Crystal  Symmetry  Functional  Real permittivity ε′ at 633 nm  Imaginary relative permittivity (2nk) at 633 nm
BiZn2IrO8  #65  DFT (r2SCAN)  5.6  8.9
Ti2N2F  #139  DFT (r2SCAN)  1.9  3.3
Ba2Au3Sn  #44  DFT (r2SCAN)  -1.6  12
PrScGe  I4/mmm  DFT (r2SCAN)  4.2  19